When Y6As2SbBi3 (C2/m) (-3% uniaxial strain along [100]) is calculated with PBEsol, the average DOS within approximately ±0.4 eV of the Fermi level is 0.182 states/eV per atom, the elastic strain energy is 11.33 meV/atom and the tension-positive uniaxial stress is -4.343 GPa.
We ran PBEsol on tetragonal TaSn<sub>2</sub> (I4/mcm) and found that its average DOS within approximately ±0.4 eV of the Fermi level is 0.561 states/eV per atom.
We ran LAK on WNi3 (P4/mmm) and found that its average DOS within approximately ±0.4 eV of the Fermi level is 1.389 states/eV per atom.
When a tin-for-platinum substitution (Sn<sub>Pt</sub>) in B20 PtAl (P2<sub>1</sub>3) (1 in every 16 substituted) is calculated with r²SCAN+SOC, the average DOS within approximately ±0.4 eV of the Fermi level is 0.227 states/eV per atom.